Simulation summary

TiNbSi2 [No. 166] by LAK → volume of the unit cell (hexagonal axes, 12 atoms) 204.0 Å³
FeCoNi2 [P-3m1] by DFT (PBEsol) → unit cell volume (4 atoms) 42.29 Å³, volume per atom 10.57 Å³
AgAuTe [No. 70] by DFT (PBEsol) → conventional cell volume (48 atoms) 1221 Å³
RuTe2 [Pa-3] by optB88-vdW → cell volume 273.2 Å³, number of atoms in the cell 12
Ni5In3Ge2 [No. 63] by r2SCAN meta-GGA → volume of the unit cell 587.6 Å³, number of atoms in the cell 40, volume per atom 14.69 Å³
CoCuSn2 [P-3m1] by MS2 → conventional cell volume 68.39 Å³, number of formula units Z 1
Sr2SnH8 [C2/m] by r2SCAN meta-GGA → unit cell volume (22 atoms) 322.6 Å³
Ga4P3Sb [Cm] by DFT (PBE) → cell volume V 372.9 Å³, number of formula units Z 2, volume per atom 23.31 Å³
monoclinic BaCO3 [P21/m] by r2SCAN meta-GGA → volume of the unit cell 156.9 Å³, number of atoms in the cell 10
MnNiAlSn [No. 216] by DFT (PBE) → conventional cell volume 250.6 Å³, number of atoms in the cell 16
YNiCu [No. 63] by r2SCAN meta-GGA → cell volume (Z = 4) 200.3 Å³
CaSn [Cmcm] by DFT-LDA → unit cell volume (Z = 4) 226.2 Å³
rock-salt niobium carbide [No. 225] by r2SCAN meta-GGA → cell volume (Z = 4) 90.01 Å³, volume per atom 11.25 Å³
NaZn2GaO4 [No. 121] by DFT (PBEsol) → conventional cell volume 196.9 Å³, number of atoms in the cell 16
AuCu5In2 [No. 139] by MACE-MPA-0 (machine-learned potential) → cell volume V 243.3 Å³, number of formula units Z 2
full-Heusler TiPd2Sn by PBEsol+D3(BJ)-ATM → volume of the unit cell 252.5 Å³, number of formula units Z 4
LaCuMgS3 [No. 63] by HSEsol → volume of the unit cell (Z = 4) 449.0 Å³
Cs2HgF6 [No. 225] by r2SCAN meta-GGA → unit cell volume (Z = 4) 747.5 Å³, volume per atom 20.76 Å³
RuOI2 [No. 71] by HSE06+D3(BJ) → cell volume V 183.6 Å³, number of atoms in the cell 8
CuPtAsI [No. 156] by DFT (PBEsol) → conventional cell volume (4 atoms) 81.53 Å³, volume per atom 20.38 Å³
NiCu2AuSn2 [No. 107] by PET-OMat-S (machine-learned potential) → unit-cell volume 202.7 Å³, number of atoms in the cell 12
Zr2AlSi2 [Immm] by DFT-LDA → cell volume 165.7 Å³, number of atoms in the cell 10
ScRuC2 [P4/nmm] by mBEEF → cell volume V (8 atoms) 93.09 Å³
ZrMoSi4C6 [Pmm2] by HSE12s → unit-cell volume 138.2 Å³, number of atoms in the cell 12